Calculated properties

* PaCe$_2$Ba$_3$P$_6$ (C2/m): HSE calculated energy gap for one spin direction 1.00 eV
* Ruddlesden–Popper Mn$_2$LaSr$_2$O$_7$: HSE calculated energy gap for one spin direction 4.17 eV
* Sn$_2$AgK$_6$ (R$\bar{3}$m): HSE calculated energy gap for one spin direction 0.32 eV
* FeCaSrO$_4$ (I4mm): HSE calculated energy gap for one spin direction 2.20 eV
* Pa2O4F (R-3m): HSE calculated energy gap for one spin direction 5.55 eV
* monoclinic Ce1 Cl8 Cu3 (C2/m): HSE calculated energy gap for one spin direction 5.51 eV
* NbMgSrBaO$_6$ (F$\bar{4}$3m): HSE calculated energy gap for one spin direction 5.49 eV
* FrTi3F9 (C2/m): HSE calculated energy gap for one spin direction 8.96 eV